DFT results

Task: estimate the DFT-LDA result for Al₂PAs (space group P4̄m2, tetragonal).
Answer: unit cell volume 84.51 Å³ and number of formula units Z 1

Task: estimate the DFT (PBEsol) result for YFeB₂O₆ (space group R3̄, rhombohedral) (remark: not the ground state).
Answer: unit cell volume (hexagonal axes) 308.6 Å³ and number of atoms in the cell 30

Task: estimate the r2SCAN meta-GGA result for ZnMoN₂ (space group R3m, rhombohedral).
Answer: unit cell volume (hexagonal axes, Z = 3) 125.4 Å³ and volume per atom 10.45 Å³

Task: estimate the AM05 result for MgVN₂ (space group P6₃/mmc, hexagonal).
Answer: unit cell volume 71.69 Å³, number of atoms in the cell 8 and volume per atom 8.961 Å³

Task: estimate the r2SCAN+rVV10 result for InSn₄Sb₇ (space group P2₁/m, monoclinic).
Answer: unit cell volume 696.7 Å³ and number of formula units Z 2

Q: What does DFT (PBE) give for In₃GaN₄ (space group P4̄3m, cubic)?
A: The unit cell volume is 119.4 Å³, the number of atoms in the cell is 8 and the volume per atom is 14.93 Å³.

Task: estimate the HSE06 hybrid DFT result for zincblende magnesium telluride.
Answer: unit cell volume (8 atoms) 270.5 Å³

Q: What does PET-OMat-S (machine-learned potential) give for SrCaSb (space group I4/mmm)?
A: The unit cell volume is 419.6 Å³ and the number of atoms in the cell is 12.

Q: What does DFT (PBE) give for ThTe (space group Pm-3m)?
A: The unit cell volume (2 atoms) is 57.20 Å³ and the volume per atom is 28.60 Å³.

Task: estimate the r2SCAN meta-GGA result for BaSrMgLaTe₄ (space group P2/m, monoclinic).
Answer: unit cell volume (8 atoms) 280.8 Å³ and volume per atom 35.10 Å³

Task: estimate the r2SCAN meta-GGA result for Co₇CuN₂ (space group P4/mmm, tetragonal).
Answer: unit cell volume 102.4 Å³ and number of atoms in the cell 10

Task: estimate the r2SCAN+rVV10 result for Rb₄GeWSe₆ (space group P1, triclinic).
Answer: unit cell volume 406.7 Å³ and number of atoms in the cell 12

Q: What does r2SCAN meta-GGA give for MgTi₄S₈ (space group R3̄m, rhombohedral)?
A: The unit cell volume (hexagonal axes, Z = 3) is 738.3 Å³ and the volume per atom is 18.93 Å³.

Q: What does SevenNet-l3i5 (machine-learned potential) give for Ti₂WMoCo₈ (space group P3m1, trigonal)?
A: The unit cell volume (12 atoms) is 145.6 Å³.

Q: What does DFT (PBEsol) give for Y₂Cu₂Ga (space group Cmmm, orthorhombic)?
A: The unit cell volume (Z = 2) is 193.3 Å³ and the volume per atom is 19.33 Å³.

Q: What does HSE06 hybrid DFT give for VSe (vanadium(II) selenide) (space group P6₃/mmc, hexagonal)?
A: The unit cell volume is 74.84 Å³ and the number of formula units Z is 2.

Task: estimate the r2SCAN meta-GGA result for Ti3Au4Sn4 (space group I-42m).
Answer: unit cell volume (Z = 2) 496.1 Å³

Q: What does HSE06 hybrid DFT give for HgAs₂O₆ (space group P3̄1m, trigonal)?
A: The unit cell volume is 103.0 Å³ and the number of atoms in the cell is 9.

Q: What does r2SCAN meta-GGA give for KB2P2 (space group Pmc21)?
A: The unit cell volume (Z = 2) is 203.6 Å³.

Task: estimate the DFT (PBEsol) result for FeGe (iron monogermanide) (space group Pm3̄m, cubic).
Answer: unit cell volume (2 atoms) 23.49 Å³

Q: What does DFT (PBEsol) give for PbRuO₄ (space group P4̄2₁m, tetragonal)?
A: The unit cell volume is 148.5 Å³ and the number of atoms in the cell is 12.

Task: estimate the PET-OMAD-S (machine-learned potential) result for CuInSe₂ (copper indium selenide) (space group R3̄m, rhombohedral).
Answer: unit cell volume (hexagonal axes) 311.8 Å³ and number of formula units Z 3

Task: estimate the r2SCAN+D4 result for As₃PO₂S₄ (space group P1̄, triclinic).
Answer: unit cell volume 461.4 Å³, number of atoms in the cell 20 and volume per atom 23.07 Å³

Q: What does r2SCAN+U+rVV10 give for CuO (space group P42/mmc)?
A: The unit cell volume is 42.76 Å³, the number of formula units Z is 2 and the volume per atom is 10.69 Å³.